Compound	Symmetry	Functional	Volume [Å³/atom]
Ga₂Si₄O₁₁	P-1	MACE-MPA-0+D3(BJ) (machine-learned potential)	14
Ba2CaO3	P-3m1	HSE06	19